Y₆Ni₂Ru [Immm] by r2SCAN meta-GGA → mean Bader basin volume V_Bader of Y 19.8 Å³, mean Bader basin volume V_Bader of Ni 25.4 Å³, mean Bader basin volume V_Bader of Ru 38.8 Å³
Ba₂GaSn₆ [Fm3̄m] by r2SCAN meta-GGA → mean Bader basin volume V_Bader of Ba 29.0 Å³, mean Bader basin volume V_Bader of Ga 21.9 Å³, mean Bader basin volume V_Bader of Sn 33.5 Å³
C5H8N2O5 [P-1] by r²SCAN+rVV10 → mean Bader basin volume V_Bader of C 5.6 Å³, mean Bader basin volume V_Bader of H 3.4 Å³, mean Bader basin volume V_Bader of O 16.2 Å³, mean Bader basin volume V_Bader of N 14.5 Å³
Ba₄Ga₂O₇ [P2₁/c] by r2SCAN meta-GGA → mean Bader basin volume V_Bader of Ba 24.0 Å³, mean Bader basin volume V_Bader of Ga 9.1 Å³, mean Bader basin volume V_Bader of O 16.2 Å³
CuCoSe₆ [P1̄] by r2SCAN meta-GGA → mean Bader basin volume V_Bader of Cu 14.6 Å³, mean Bader basin volume V_Bader of Co 10.4 Å³, mean Bader basin volume V_Bader of Se 25.3 Å³
Cu3Si [Imm2] by r2SCAN meta-GGA → mean Bader basin volume V_Bader of Cu 11.2 Å³, mean Bader basin volume V_Bader of Si 13.1 Å³
ZnAl [R3̄m] by r2SCAN meta-GGA → mean Bader basin volume V_Bader of Zn 15.6 Å³, mean Bader basin volume V_Bader of Al 14.9 Å³
C₁₄H₂₆CoO₆ [P1̄] by r²SCAN+rVV10 → mean Bader basin volume V_Bader of Co 9.0 Å³, mean Bader basin volume V_Bader of H 6.1 Å³, mean Bader basin volume V_Bader of C 9.1 Å³, mean Bader basin volume V_Bader of O 14.4 Å³
HfTa₅W₆ [Immm] by r2SCAN meta-GGA → mean Bader basin volume V_Bader of Hf 13.2 Å³, mean Bader basin volume V_Bader of Ta 14.9 Å³, mean Bader basin volume V_Bader of W 19.4 Å³
CaSnO2S [P4mm] by r2SCAN meta-GGA → mean Bader basin volume V_Bader of Ca 12.4 Å³, mean Bader basin volume V_Bader of Sn 13.1 Å³, mean Bader basin volume V_Bader of O 14.1 Å³, mean Bader basin volume V_Bader of S 31.6 Å³
Mg2ZnWN4 [I-42m] by r2SCAN meta-GGA → mean Bader basin volume V_Bader of Mg 5.2 Å³, mean Bader basin volume V_Bader of Zn 11.4 Å³, mean Bader basin volume V_Bader of W 11.9 Å³, mean Bader basin volume V_Bader of N 16.8 Å³
YAg₄In [F4̄3m] by r2SCAN meta-GGA → mean Bader basin volume V_Bader of Y 16.6 Å³, mean Bader basin volume V_Bader of Ag 19.6 Å³, mean Bader basin volume V_Bader of In 25.0 Å³
CrNi6Rh2 [C2/m] by r2SCAN meta-GGA → mean Bader basin volume V_Bader of Cr 9.5 Å³, mean Bader basin volume V_Bader of Ni 10.9 Å³, mean Bader basin volume V_Bader of Rh 14.8 Å³
La₂ScPd₃Ge₄ [P4̄m2] by r2SCAN meta-GGA → mean Bader basin volume V_Bader of La 22.2 Å³, mean Bader basin volume V_Bader of Sc 11.8 Å³, mean Bader basin volume V_Bader of Pd 21.7 Å³, mean Bader basin volume V_Bader of Ge 20.8 Å³
antiperovskite Co₃GaN by r2SCAN meta-GGA → mean Bader basin volume V_Bader of Co 10.4 Å³, mean Bader basin volume V_Bader of Ga 12.9 Å³, mean Bader basin volume V_Bader of N 7.6 Å³
Mg₆Pd₃Ag [P2₁/m] by r2SCAN meta-GGA → mean Bader basin volume V_Bader of Mg 6.5 Å³, mean Bader basin volume V_Bader of Pd 32.9 Å³, mean Bader basin volume V_Bader of Ag 34.0 Å³